Simulation summary

[SOGGA] triclinic Mg4Sn3GeN8 (space group P1, #1): cell volume = 212.6 Å³, number of atoms in the cell = 16, volume per atom = 13.29 Å³
[HSE06] KAuSe (space group Cmcm): cell volume = 378.3 Å³, number of atoms in the cell = 12, volume per atom = 31.53 Å³
[r2SCAN] orthorhombic RbTlInNbTe4 (space group I222, #23): cell volume = 610.8 Å³, number of formula units Z = 2
[LDA] tetragonal AlBSb2 (space group P-4m2, #115): cell volume (8 atoms) = 182.5 Å³, volume per atom = 22.81 Å³
[PBEsol] cubic LiCu2Si (space group Fm-3m, #225): cell volume = 183.9 Å³, number of atoms in the cell = 16
[r2SCAN] Cu6Sn5 (space group C2/c): cell volume (44 atoms) = 777.0 Å³
[SevenNet-0 (machine-learned potential)] ZrWCoSi2 (space group I-4m2): cell volume (10 atoms) = 151.3 Å³
[LDA] trigonal BeCdZnTe3 (space group P3m1, #156): cell volume = 160.9 Å³, number of atoms in the cell = 6
[PBEsol] monoclinic CsRb3Zn2Sn2 (space group Pm, #6): cell volume = 312.1 Å³, number of atoms in the cell = 8, volume per atom = 39.01 Å³
[HISS+SOC] tetragonal Ga4AlSb4As (space group I-4m2, #119): cell volume (20 atoms) = 544.9 Å³
[r2SCAN] tetragonal HfMn4P2 (space group P42/mnm, #136): cell volume = 180.2 Å³, number of formula units Z = 2
[PET-OMAD-S (machine-learned potential)] tetragonal Zr2NS (space group P4/mmm, #123): cell volume = 58.41 Å³, number of formula units Z = 1
[HSEsol] In2Te3 (space group Cc): cell volume (20 atoms) = 705.2 Å³
[PET-MAD-S 1.6 (machine-learned potential)] hexagonal HfZrN2 (space group P-6m2, #187): cell volume = 47.08 Å³, number of formula units Z = 1
[HSE06] CdO (space group P63mc): cell volume (8 atoms) = 130.7 Å³
[PBEsol] tetragonal ordered PbS0.8Te0.2 (space group I-4m2, #119): cell volume (20 atoms) = 738.8 Å³